Ag<sub>2</sub>PbAuBr<sub>8</sub> (P2/m) by r²SCAN+rVV10 -> magnetic moment per atom 0.10 μ_B/atom
C14 Laves phase EuMg<sub>2</sub> by DFT (r2SCAN) -> magnetic moment per atom 0.00 μ_B/atom